Calculated properties

GW (G₀W₀@r2SCAN) predicts that LaBiAl2O6 (space group P-3m1) has an onset of strong absorption (10 per μm) of 5.197 eV, a reflectance at 589 nm of 13.01 %, a refractive index at 589 nm of 2.128, an extinction coefficient at 589 nm of 0.000, a refractive index at 193 nm of 2.543 and an extinction coefficient at 193 nm of 0.847.

r²SCAN predicts that Au8Al (space group I4/mmm) has a reflectance (450 nm) of 48 %, a reflectance (550 nm) of 60 %, a reflectance (633 nm) of 85 % and a reflectance (650 nm) of 86 %.

MACE-MPA-0 (machine-learned potential) gives Lu2Si2O7 (space group Fd-3m) a formation energy of -3.31 eV/atom.

PBE0 predicts that the W_In–Sn_Ga pair in InGaZnO4 (space group P2/m) (chemically ordered alloy) (remark: Sn_Ga–W_In(+2) can rearrange into a lower defect) has a binding energy (positive if they attract) (Sn_Ga(+1) + W_In(+1) → Sn_Ga–W_In(+2)) of -0.28 eV.